First-principles data

According to DFT (LDA), ordered Sr0.5Ca0.5ZrO3 (#123) has a unit-cell volume of 136.0 Å³ and a number of atoms in the cell of 10.
At the r²SCAN+rVV10 level, Y2GeI2 (R-3m) shows a unit-cell volume (hexagonal axes, 15 atoms) of 486.6 Å³.